DFT results

Calculations on K5AgS3 (space group P-62m) with DFT-PBE yield a cell volume (Z = 1) of 301.7 Å³.

Calculations on Cu4AlGa3Te8 (space group C2, no. 5) with DFT-PBEsol yield a conventional cell volume of 858.9 Å³, a number of formula units Z of 2 and a volume per atom of 26.84 Å³.

With vdW-DF3-opt2, we obtain for ThNI (space group P4/nmm, no. 129) a unit cell volume of 154.1 Å³ and a number of formula units Z of 2.

Calculations on Sr4PbO6 (space group R-3c, no. 167) with DFT-r2SCAN yield a conventional cell volume (hexagonal axes) of 1059 Å³ and a number of formula units Z of 6.

Calculations on SrPbTi2O6 (space group I-42m, no. 121) with PET-OMAD-S (machine-learned potential) yield a volume of the conventional unit cell (20 atoms) of 238.0 Å³ and a volume per atom of 11.90 Å³.

With N12, we obtain for Nb5W4Co (space group P4/mmm) (remark: not the ground state; doubtful) a unit cell volume (10 atoms) of 161.2 Å³ and a volume per atom of 16.12 Å³.

Calculations on Cs2MoOBr5 (space group I4mm) with DFT-r2SCAN yield a conventional cell volume (Z = 2) of 625.0 Å³.

Calculations on In2GaAlSb4 (space group Pmm2, no. 25) with DFT-PBEsol yield a unit cell volume of 251.3 Å³ and a number of formula units Z of 1.

Calculations on CaMgAu2Al (space group F222, no. 22) with WC yield a cell volume (Z = 4) of 421.3 Å³ and a volume per atom of 21.06 Å³.

With r²SCAN+D3(BJ), we obtain for C13H17F2N5O2Pt (space group P-1, no. 2) a cell volume V (Z = 2) of 743.7 Å³.

With rev-vdW-DF2, we obtain for Ni3Zn3Si (space group R-3m) a unit cell volume (hexagonal axes) of 270.4 Å³ and a number of atoms in the cell of 21.

With rev-vdW-DF2, we obtain for antifluorite Li2O a cell volume V (Z = 4) of 97.56 Å³.

Calculations on fcc Cu with EAM (force field) yield a cell volume V of 47.24 Å³, a number of atoms in the cell of 4 and a volume per atom of 11.81 Å³.

Calculations on CaSnSe2 (space group P4/mmm, no. 123) with optB88-vdW yield a volume of the conventional unit cell of 109.8 Å³, a number of formula units Z of 1 and a volume per atom of 27.45 Å³.

With MACE-MPA-0 (machine-learned potential), we obtain for YScTa2O8 (space group P2, no. 3) a unit cell volume (Z = 1) of 151.2 Å³.

With DFT-HSE06, we obtain for TaNb2Mn (space group Immm) a volume of the conventional unit cell of 128.7 Å³, a number of atoms in the cell of 8 and a volume per atom of 16.09 Å³.

With r²SCAN+rVV10, we obtain for PbMg3SeTe3 (space group Pmm2, no. 25) a conventional cell volume of 276.6 Å³, a number of formula units Z of 1 and a volume per atom of 34.57 Å³.

With r²SCAN+D4, we obtain for HoNiSb (space group F-43m, no. 216) a cell volume (Z = 4) of 246.1 Å³.

Calculations on CrP4 (space group C2/c, no. 15) with PBE0 yield a unit cell volume of 313.4 Å³, a number of atoms in the cell of 20 and a volume per atom of 15.67 Å³.

Calculations on rock-salt GaTe (space group Fm-3m) with optB88-vdW yield a volume of the conventional unit cell of 209.1 Å³, a number of formula units Z of 4 and a volume per atom of 26.13 Å³.

With PET-OMat-S+D3(BJ) (machine-learned potential), we obtain for ZrS2 (space group R-3m) a volume of the unit cell (hexagonal axes) of 397.2 Å³ and a number of formula units Z of 6.

With TPSS, we obtain for Be5Cu (space group F-43m, no. 216) a cell volume (Z = 4) of 203.7 Å³.

With MACE-MPA-0 (machine-learned potential), we obtain for ScZn3GaS6 (space group R3m, no. 160) a unit cell volume (hexagonal axes) of 688.8 Å³ and a number of atoms in the cell of 33.

With DFT-PBEsol, we obtain for Rb4KNaAs2 (space group P-6m2, no. 187) a unit-cell volume of 299.6 Å³, a number of formula units Z of 1 and a volume per atom of 37.45 Å³.